First-principles data

Task: estimate the r²SCAN+rVV10 result for β′-TaRu(110) on rhombohedral RbLaO₂(101̄4) (remark: this method failed a lab check: work of separation).
Answer: work of separation W_sep 1.72 J/m²

Q: What does r²SCAN+rVV10 give for monoclinic CoGe(100) on tetragonal CuBSe₂(110) (remark: this method failed a lab check: work of separation)?
A: The work of separation W_sep is 1.42 J/m².